{"formula": "cooperite (platinous sulfide)", "case": "+3% axial strain in the [001] direction", "xc": "PET-OMAD-S (machine-learned potential)", "energy relative to the unstrained cell [meV/atom]": 7.807, "uniaxial stress, positive in tension [GPa]": 4.453}
{"formula": "hexagonal KCrO₂ (potassium chromite)", "sg": "P6₃/mmc", "xc": "DFT-r2SCAN", "formation energy [eV per atom]": -2.15}
{"formula": "KMgH3", "sg": "Pm-3m", "case": "-1.5% uniaxial strain along [111]", "xc": "DFT-PBEsol", "longitudinal speed of sound in a polycrystal [km/s]": 6.915, "transverse speed of sound in a polycrystal [km/s]": 4.422, "elastic Debye temperature [K]": 625.7}
{"formula": "tetragonal TaGe₃", "sg": "I4/mmm", "xc": "DFT-PBEsol", "theoretical band gap [eV]": 0.00}
{"formula": "triclinic HgTe (mercury(II) telluride)", "sg": "P1̄", "observed": "HgTe (F-43m): cohesive energy = 1.6 eV per atom (298 K); HgTe (coloradoite, F-43m): density = 8.0855 g/cm³ (X-ray)", "xc": "DFT-r2SCAN", "density [g/cm³]": 8.17, "energy above competing phases [meV/atom]": 57, "cohesive energy [eV/atom]": 1.51}
{"formula": "tetragonal Ag₂CuTaS₄", "sg": "P4̄2m", "xc": "DFT-r2SCAN", "theoretical band gap [eV]": 2.07}
{"formula": "ScAl2N3", "sg": "P3m1", "xc": "PBE+D2", "hole mass (harmonic mean over directions) [m_e]": 1.788}
{"formula": "α-ditantalum carbide", "sg": "P3̄m1", "case": "(0001) plane strained biaxially by -2.4%", "observed": "unstrained Ta2C (P-3m1): resistivity = 49 μΩ cm (293 K)", "xc": "DFT-r2SCAN", "phonon-limited resistivity at 300 K [μΩ cm]": 13.7}
{"formula": "hexagonal CaLuNi₂As₂", "sg": "P6₃/mmc", "xc": "DFT-r2SCAN", "density [g/cm³]": 7.31, "energy above competing phases [meV/atom]": 0, "cohesive energy [eV/atom]": 4.59, "states at Fermi level [per eV per atom]": 0.32}
{"formula": "tetragonal ordered CuIn₀.₅Al₀.₅Te₂", "sg": "I4̄", "xc": "r²SCAN with spin-orbit coupling", "split-off energy of the valence edge in r2SCAN [eV]": 0.497, "spin splitting at the valence edge in r2SCAN [meV]": 0.000, "Rashba coefficient of the valence edge in r2SCAN [eV Å]": 0.01, "spin splitting at the conduction edge in r2SCAN [meV]": 0.000, "Rashba coefficient of the conduction edge in r2SCAN [eV Å]": 0.11}
{"formula": "orthorhombic LiBaI₃", "sg": "Cmcm", "case": "temperature: 300", "xc": "self-consistent phonons (a learned potential corrected by PBEsol, on DFT's structure as the potential relaxed it when warm)", "lowest static frequency in the superlattice at 300 K by SCPH in a potential corrected to PBEsol [cm⁻¹]": 18, "static frequency of the softest mode that doubles the cell at 300 K by SCPH in a potential corrected to PBEsol [cm⁻¹]": 22, "static frequency of the lowest optical mode at Γ at 300 K by SCPH in a potential corrected to PBEsol [cm⁻¹]": 39, "volume at 300 K by SCPH in a potential corrected to PBEsol [Å³ per atom]": 35.87, "vibrational free energy at 300 K by SCPH in a potential corrected to PBEsol [meV per atom]": -74.4}
{"formula": "tetragonal Nb₅O₁₂", "sg": "I4̄", "xc": "DFT-r2SCAN", "formation energy [eV per atom]": -2.86}
{"formula": "hexagonal ThRhP", "sg": "P6₃/mmc", "xc": "DFT-r2SCAN", "volume [Å³ per atom]": 19.7}
{"formula": "tetragonal GdPaAs₂", "sg": "P4/mmm", "xc": "DFT-r2SCAN", "density [g/cm³]": 9.08, "energy above competing phases [meV/atom]": 8, "cohesive energy [eV/atom]": 5.50}
{"formula": "hexagonal HfCuSn", "sg": "P6₃mc", "xc": "DFT-r2SCAN", "bulk modulus [GPa]": 115}
{"formula": "hexagonal Zr₆MoSb₂", "sg": "P6̄2m", "xc": "DFT-r2SCAN", "magnetic moment [μB per atom]": 0.00}